formula & symmetry & functional & remark & result \\
\hline
Cu4La2Ge3As & P4mm, tetragonal & DFT-r2SCAN & - & energy above the hull (EAH) 32 meV per atom; cohesive energy 4.43 eV per atom; DOS at the Fermi level 0.15 per eV per atom; unrenormalized Sommerfeld coefficient γ_0 3.4 mJ/(mol K²); volumetric mass density 7.55 g/cm^3 \\
NiCaSi & P4/nmm, tetragonal & PBEsol+DMFT & - & electronic heat capacity coefficient 5.136 mJ/(mol K²) \\
Cu3Sn alloyed with Ag at 15 of 30 Cu positions and Bi at 5 of 10 Sn positions & - & DFT-r2SCAN & it fails the test of stability & volume change on formation from the elements -6.95 %; formation energy 0.0826 eV/atom; energy relative to competing phases 0.095 eV/atom \\
Ti2Ru3Ge & Cmmm & DFT-r2SCAN & - & energy above the hull (EAH) 60 meV per atom; cohesive energy 6.08 eV per atom; DOS at the Fermi level 0.11 per eV per atom; unrenormalized Sommerfeld coefficient γ_0 1.56 mJ/(mol K²); volumetric mass density 9.29 g/cm^3 \\